Calculated properties

r²SCAN predicts that RbCdAs3O6 [P3] has a volume of 17.7 Å³/atom.
r²SCAN gives Ba1 Be2 O8 P2 [#147] a volume of 12.7 Å³/atom.
r²SCAN gives La3ZrO [Pm-3m] (no spin) a volume of 26.4 Å³/atom.
r²SCAN gives Ge1 H1 La1 Ni1 [#129] a volume of 16.5 Å³/atom.
r²SCAN predicts that Cl6 Na3 Tb1 [#148] has a volume of 26.9 Å³/atom.
GGA-PBEsol gives Ga2 In1 P1 Sb2 [#119] a volume of 27.4 Å³/atom.
GGA-PBEsol gives Ga1 N2 Sc1 [#156] (at 15 GPa) a volume of 11.7 Å³/atom.
PET-OMat-S (machine-learned potential) gives Ca1 O2 Sr1 [#123] a volume of 16.0 Å³/atom.